AlFeO3 in R-3c / PBEsol / magnetization M: 0.20 μB/atom; vs observed: AlFeO3 (orthorhombic, Pna21): saturation moment per atom 0.08 μB (powder, approximate, spontaneous magnetization per Fe)
Ta5Ge3 in I4/mcm / r2SCAN / magnetization M: 0.00 μB/atom
Cu2Mg(PO4)2 in P1 / r2SCAN+U / magnetization M: 0.00 μB/atom
Cs2IrBr4Cl2 in I4/mmm / r2SCAN+rVV10 / magnetization M: 0.11 μB/atom
Hf2CrN in Immm, on the lattice of Hf2TiN / HSE06 / magnetization M: 0.60 μB/atom
CsTeF5 in Pnma / r2SCAN+rVV10 / magnetization M: 0.00 μB/atom
RbAuPo in P6_3/mmc / r2SCANh / magnetization M: 0.00 μB/atom
V2Pd9Bi in P4/mmm / r2SCAN / magnetization M: 0.00 μB/atom
Co3Si2 in R-3m / PBEsol / magnetization M: 0.13 μB/atom
BaYbSi4N7 in P6_3mc / r2SCAN / magnetization M: 0.08 μB/atom
Pd5Ag, (010) film, about 12 Å thick, with Ni for the outermost Pd / PBEsol / magnetization M: 0.38 μB/atom
Co3Pt in I4/mmm / PBEsol / magnetization M: 1.40 μB/atom